Computed values

rhombohedral SnPtBa₂O₆ [R3̄m] by r²SCAN -> electron mass (in the ab plane) 0.61 m_e, electron mass (along c) 7.0 m_e
monoclinic MnTl₂Na₂O₆ [C2/m] by r²SCAN -> electron mass (at 2° from a) 0.33 m_e, electron mass (along b) 0.40 m_e, electron mass (at 2° from the normal to the ab plane) 1.0 m_e
orthorhombic Ga₆Ca₅O₁₄ [Cmc2₁] by r²SCAN -> electron mass (along a) 0.38 m_e, electron mass (along b) 0.40 m_e, electron mass (along c) 0.43 m_e
monoclinic GaLi₃H₆ [P2₁/c] by r²SCAN -> electron mass (along b) 0.53 m_e, electron mass (at 9° from the normal to the ab plane) 0.54 m_e, electron mass (at 9° from a) 0.66 m_e
Rb5Te3 [I4/m] by r2SCAN+rVV10 -> electron mass (along c) 0.11 m_e
YBiSiO5 [Pbca] by r²SCAN -> electron mass (along c) 0.90 m_e, electron mass (along a) 1.3 m_e, electron mass (along b) 1.5 m_e
monoclinic Cr₃CoLi₄O₈ [P2/m] by r2SCAN+U -> electron mass (along b) 2.0 m_e, electron mass (at 16° from the normal to the bc plane) 7.0 m_e, electron mass (at 16° from c) 11 m_e
orthorhombic ZrCs₂Sb₂ [Ibam] by r2SCAN+rVV10 -> electron mass (along c) 1.7 m_e, electron mass (along a) 2.2 m_e, electron mass (along b) 25 m_e
trigonal GaLaPoO₆ [P3̄1c] by r²SCAN -> electron mass (in the ab plane) 0.74 m_e, electron mass (along c) 1.2 m_e
monoclinic WY₂O₆ by r²SCAN -> electron mass (at 9° from a) 3.7 m_e, electron mass (at 9° from the normal to the ab plane) 7.4 m_e, electron mass (along b) 7.9 m_e
tetragonal Ta₂Ac₃O₂N₅ [I4/mmm] by r²SCAN -> electron mass (in the ab plane) 0.14 m_e
tetragonal PdRb₂CsF₅ [P4/mbm] by r²SCAN -> electron mass (along c) 22 m_e
tetragonal SnBa₃Cl₈ [I4/mmm] by r2SCAN+rVV10 -> electron mass (in the ab plane) 0.74 m_e, electron mass (along c) 46 m_e
monoclinic Li₃YB₂O₆ [P2₁/c] by r²SCAN -> electron mass (along b) 0.61 m_e, electron mass (at 5° from the normal to the bc plane) 0.65 m_e, electron mass (at 5° from c) 0.77 m_e
monoclinic BiTlNa₂Se₄ [P2/m] by r2SCAN+rVV10 -> electron mass (at 11° from a) 0.25 m_e, electron mass (along b) 0.26 m_e, electron mass (at 11° from the normal to the ab plane) 0.35 m_e
C12H6Br4 [C2/c] by r2SCAN+rVV10 -> electron mass (along c) 0.87 m_e, electron mass (along b) 2.0 m_e, electron mass (normal to the bc plane) 39 m_e